Computed values

Li6MgI8 in #225, ion: Li, by: vacancy, directions: 1 | a learned potential (on structures that it relaxed and DFT didn't) | Em(V_Li) along the lowest-barrier path (MLIP) 0.16 eV